First-principles data

AgZn23O24 (C2/m) by r2SCANh → cell volume (Z = 2) 937.0 Å³, volume per atom 9.760 Å³
Na6SbBi (P-6m2) by DFT (LDA) → cell volume 226.7 Å³, number of formula units Z 1
anatase hafnium(IV) oxide by DFT-PBEsol → cell volume (12 atoms) 168.1 Å³, volume per atom 14.01 Å³
Li₂Ga₂Se₃S (P2₁, #4) by DFT-PBE → cell volume 370.7 Å³, number of atoms in the cell 16